DFT results

MgSO4 [Cmcm], neutral Mg vacancy, Mg-rich
functional: r2SCAN
ΔEf without atomic relaxation: 10.93 eV
variation of the total magnetic moment: 2 Bohr magnetons

layered perovskite Ti2Ca3O7, neutral Ca vacancy (V_Ca), Ca-rich growth, Wyckoff site 8b at x = 0.19, y = 0.24, z = 0.08
functional: r2SCAN
ΔEf without atomic relaxation: 10.47 eV
variation of the total magnetic moment: 2 Bohr magnetons